Computed values

Ta3Nb2W4 (C2/m, monoclinic) by DFT (r2SCAN) (remark: metallic, and in good metals electrons carry most of the heat) => bulk/shear modulus ratio 3.32, longitudinal sound velocity vL 4.61 km s⁻¹, transverse wave speed cT 2.13 km s⁻¹, Debye-averaged speed of sound 2.40 km s⁻¹, ΘD 279 K, amorphous limit of the lattice thermal conductivity 0.75 W m-1 K-1
Mg2GeS4 (Imma, orthorhombic) by r2SCAN+rVV10 => net magnetic moment μ 0.00 Bohr magnetons per atom
AlCl4 (P-1, triclinic) by r2SCAN+rVV10 => volume per atom 26.6 Å^3/atom
alpha-gallium phosphate (P3_121, trigonal) by DFT (r2SCAN) => energy separation ΔE to the next valence band 0.00 eV
Gd2Pd6Si (R-3m, rhombohedral) by DFT (r2SCAN) => imaginary part of the interband dielectric function at 0.5 eV 70, imaginary part of the interband dielectric function at 0.75 eV 32, imaginary part of the interband dielectric function at 1 eV 22, imaginary part of the interband dielectric function at 1.25 eV 18, imaginary part of the interband dielectric function at 1.5 eV 16, imaginary part of the interband dielectric function at 2 eV 20
Ba2HfRuO6 (Fm-3m) by DFT (r2SCAN) => density of states at the Fermi level with spin-orbit coupling 0.27 per eV per atom
MnF3 (P42/mnm) by r2SCAN+U => critical temperature for antiferromagnetic order 129 K, magnetic ordering temperature in the mean-field approximation 201 K, Weiss constant θ 159 K, spin-wave bandwidth 48 meV, highest magnon speed 2.9 km s⁻¹, minimum magnon velocity v_min 1.6 km s⁻¹ [expt.: MnF3 (C2/c): Néel temperature = 43 K (powder, neutron diffraction), Curie-Weiss temperature = 8 K]
YCu2P2 (P-3m1, trigonal), (0001) facet, slab: large by the study of adsorption in HSE06+D4 (starting from r2SCAN's structures) => energy of adsorption of hydrogen from D4-corrected HSE06 -0.44 eV
AgZn2InS4 (I-42m, tetragonal), Va_In center, defect formation energy minimized over growth conditions by r2SCAN with HSE06 band edges (remark: further charges may be stable) => charge-state -3 formation energy (EF at the VB maximum) 6.74 eV
Fe4Ir (I4/m) by DFT (r2SCAN) => formation enthalpy -0.13 eV atom⁻¹
La2Te2S (Ibam, orthorhombic) by r2SCAN+rVV10 => average Bader charge of La 1.82 e, average Bader charge of Te -1.20 e, average Bader charge of S -1.24 e
Li2NpO4 (Pnma, orthorhombic) by r2SCAN shifted to the HSE06 gap => direct absorption edge (α = 1 μm⁻¹) 4.51 eV, calculated absorption onset energy minus bandgap 0.82 eV, direct absorption edge (α = 10 μm⁻¹) 4.72 eV, absorption coefficient at 589 nm from direct transitions 0.00 per μm, ideal solar cell efficiency η (thickness L = 0.5 μm, direct absorption) 0.1 %
Ca7SBr12 (R-3, rhombohedral) by r2SCAN+rVV10 => electron band mass 0.83 m₀
Hg2Cd2ZnSe5 (I-4m2, tetragonal), (001) facet, terminated by half a layer of Hg, with Se and Hg beneath, from the bulk band edges by hybrid DFT (HSE06) => surface electron affinity 4.83 eV
natisite-type Na2TiGeO5, holes by r2SCAN+SOC => Seebeck coefficient α for a doping density of 1e+18/cm³ at 900 K 771 μV/K, Seebeck coefficient α for a doping density of 1e+19/cm³ at 900 K 572 μV/K, Seebeck coefficient α for a doping density of 1e+20/cm³ at 900 K 374 μV/K, Seebeck coefficient α for a doping density of 1e+21/cm³ at 900 K 175 μV/K
Sr3In(BO3)3 (R-3, rhombohedral) by hybrid DFT (HSE06) => clamped-ion dielectric permittivity ε(∞) 3.00, index of refraction (n) 1.73, birefringence Δn 0.029, normal-incidence reflectivity from ε∞ 0.072, electronic dipole polarizability 18.8 Å³ per formula unit
TaVMoFe (F-43m, cubic) by DFT (r2SCAN) => Fe 3d PDOS per atom integrated over occupied states 6.7, occupied Fe 3d band center relative to the Fermi level -2.56 eV
KAgSnBr6 (P-31c, trigonal) by r2SCAN+rVV10 => distance to the convex hull 50 meV/atom, cohesive energy Ec 2.77 eV atom⁻¹, density 4.16 g/cm³, energy of formation including the spin-orbit interaction -0.938 eV atom⁻¹
film of Bi2Se3O10(110) on Si(111), lattice match 3 by r2SCAN+rVV10 => shortest interfacial contact distance 1.65 Å
Ca4IrGa3 (Pmm2, orthorhombic) by DFT (r2SCAN) => bare plasma frequency ωpl 3.39 eV, vF,rms 4.49 ×10⁵ m/s, ρλ 20.3 ×10⁻¹⁶ Ω m², smallest principal plasma frequency 2.26 eV, ωp,max 4.05 eV, electrical resistivity times electron mean free path (ρ·λ) for transport along the best axis 14.2 ×10⁻¹⁶ Ω m²
CuAsO4 (I4_1md, tetragonal) by DFT (r2SCAN) => distance to the convex hull 72 meV/atom, cohesive energy Ec 3.97 eV atom⁻¹, density 5.96 g/cm³
C2/c Ta2O5(110) on Fm-3m NaCl(100) by r2SCAN+rVV10 => work of separation 0.641 J/m^2, shortest interfacial contact distance 2.35 Å, interfacial dipole energy 0.961 eV
film of FeS2(100) on cubic PbTiO3(100) by r2SCAN+rVV10 => work of separation 0.905 J/m^2, shortest interfacial contact distance 2.60 Å, interfacial dipole energy -0.522 eV
pyrite-type MgSe2 by PBEsol+SOC (remark: doubtful) => directionally averaged hole effective mass (harmonic mean) 0.729 m₀